Calculated properties

Crystal  Space group  Case  Method  Result  experiment
FeTaO4  I-4m2  -3.6% biaxial strain in the (001) plane  MN15-L  maximum local spin moment 4.201 Bohr magnetons  unstrained FeTaO4 (P42/mnm): ordered moment = 2.96 μB (for Fe, 77 K)
monoclinic Bi₂SbS₄I  C2/m, #12  -  HSE  theoretical energy band gap 0.77 eV  -
perovskite YRuO₃  -  neutral vacant Ru site, under ruthenium-rich conditions  r²SCAN  formation energy of the unrelaxed defect 2.60 eV  -
monoclinic CaSO₄·2H₂O  C2/c, #15  -  r2SCAN+rVV10  1D u_rms(Ca) at 0 K 0.050 Å; 1D u_rms(H) at 0 K 0.147 Å; 1D u_rms(S) at 0 K 0.044 Å; 1D u_rms(O) at 0 K 0.069 Å  -
trigonal ordered MgS₀.₁₂₅Se₀.₈₇₅  P3m1, #156  under biaxial strain of -1.5% in the (0001) plane  HSE  theoretical energy band gap 3.71 eV  -
tetragonal Y₄ZnSe₃  I4/mmm, #139  -  r²SCAN  ρ × λ (worst axis) 42.7 ×10⁻¹⁶ Ω m²  -
monoclinic C₁₂H₂F₈N₂  P2₁/c, #14  -  r2SCAN + SOC  valence-band spin splitting 0.00 meV; α (VB spin splitting) 0.00 eV Å; conduction band spin-splitting energy 0.00 meV; conduction-band spin-splitting coefficient α 0.00 eV Å  -
monoclinic Nd₄N₂Se₃  C2/c, #15  -  r²SCAN  highest lattice vibrational frequency 575 cm⁻¹; mean vibrational frequency 197 cm⁻¹; θD (from mean phonon frequency) 377 K; maximum phonon gap width Δω_max 170 cm⁻¹; zero-point vibrational energy 36.6 meV per atom; isochoric specific heat capacity (298 K) 0.241 J g⁻¹ K⁻¹  -